DFT results

Ta2CN (P3m1, #156) by HSE06 -> unit-cell volume 53.54 Å³, number of atoms in the cell 4
LiHCO3 (P21) by r2SCAN+rVV10 -> unit cell volume (12 atoms) 108.0 Å³